| Formula | Symmetry | Functional | Result |
|---|---|---|---|
| Ca2Cu2Sn3 | Cmcm | r²SCAN+rVV10 | unit-cell volume 636.4 Å³; number of formula units Z 4; volume per atom 22.73 Å³ |
| ZrFe3Co2 | Imm2 | MACE-MPA-0 (machine-learned potential) | unit-cell volume (Z = 2) 159.3 Å³ |
| NaCu3Ru2S6 | C2/m | PBE | unit-cell volume (Z = 2) 482.2 Å³; volume per atom 20.09 Å³ |
| K6MnCl8 | Fm-3m | r2SCAN | unit-cell volume 1908 Å³; number of formula units Z 4; volume per atom 31.80 Å³ |
| ZrSi2S6 | C2/m | vdW-DF-cx | unit-cell volume (Z = 2) 382.0 Å³ |
| PbZn7In16O32 | P-43m | r²SCANh | unit-cell volume (56 atoms) 721.8 Å³ |
| Ca2ScAg3 | P4/mmm | HSE06 | unit-cell volume 143.7 Å³; number of formula units Z 1; volume per atom 23.96 Å³ |
| Al2PSb | P3m1 | PET-OMat-S (machine-learned potential) | unit-cell volume 101.0 Å³; number of formula units Z 1 |
| LaAgO3 | Pbcm | r2SCAN | unit-cell volume (Z = 4) 299.8 Å³ |
| Ga2Al4P3N3 | P3m1 | PBEsol | unit-cell volume (Z = 1) 180.2 Å³ |
| CaAg2Zn2 | I4/mmm | r2SCAN | unit-cell volume 199.9 Å³; number of formula units Z 2; volume per atom 19.99 Å³ |
| Mo3Pd25In4 | P4mm | r2SCAN | unit-cell volume (32 atoms) 493.1 Å³ |
| SrCaNbZrO6 | F-43m | PET-MAD-S 1.6 (machine-learned potential) | unit-cell volume 541.0 Å³; number of atoms in the cell 40 |
| ordered CdS0.5Se0.5 | Pmn2_1 | Stillinger-Weber (force field) | unit-cell volume 209.8 Å³; number of atoms in the cell 8 |
| La5Au3Al17 | I4mm | r2SCAN | unit-cell volume (Z = 2) 1050 Å³ |
| pyrite PdSe2 | - | PBEsol | unit-cell volume (Z = 4) 232.8 Å³ |
| beta-HgS | F-43m | Stillinger-Weber (force field) | unit-cell volume 201.0 Å³; number of atoms in the cell 8 |
| half-Heusler LiMgBi | - | vdW-DF-cx | unit-cell volume (Z = 4) 317.6 Å³; volume per atom 26.46 Å³ |
| Mo3Ag | Pm-3m | vdW-DF2 | unit-cell volume (Z = 1) 68.57 Å³; volume per atom 17.14 Å³ |
| Ba5O(AsO4)3 | P6_3/m | r2SCAN | unit-cell volume 753.1 Å³; number of formula units Z 2 |
| Mo3ReSe4Te4 | Pm | rev-vdW-DF2 | unit-cell volume (Z = 1) 272.9 Å³; volume per atom 22.75 Å³ |
| Lu3Zr13C14 | Pm-3m | r2SCAN | unit-cell volume 852.0 Å³; number of formula units Z 2 |
| Bi2SnO5 | Cmc2_1 | PBEsol | unit-cell volume (Z = 4) 496.0 Å³; volume per atom 15.50 Å³ |
| Sc5SbTe4 | R-3m | r2SCAN | unit-cell volume (hexagonal axes, Z = 3) 769.5 Å³ |